DFT results

Q: What does r2SCAN give for Ba4EuPd3O12 (space group C2/m, #12)?
A: The DOS at E_F is 0.15 per eV per atom.

Q: What does r2SCAN give for Pd8GaSb2 (space group Immm, #71)?
A: The DOS at E_F is 0.31 per eV per atom.

Task: estimate the r2SCAN result for CaAu6In (space group Pm-3, #200).
Answer: DOS at E_F 0.28 per eV per atom

Q: What does r2SCAN give for Pt12InSb3 (space group Fmm2, #42)?
A: The DOS at E_F is 0.36 per eV per atom.

Q: What does r2SCAN give for La4Co3In16 (space group P4/mmm)?
A: The DOS at E_F is 0.27 per eV per atom.

Task: estimate the r2SCAN result for Sc2MnCo5B2 (space group P4/mbm, #127).
Answer: DOS at E_F 0.33 per eV per atom

Task: estimate the r2SCAN result for BaPd2Zn2 (space group Fddd, #70).
Answer: DOS at E_F 0.39 per eV per atom

Task: estimate the r2SCAN result for Ce2CmO6 (space group P-3m1, #164).
Answer: DOS at E_F 0.19 per eV per atom